DFT results

Pt2MoGe3 (Pmc21, orthorhombic); DFT (r2SCAN); cell volume per atom 15.9 A^3/atom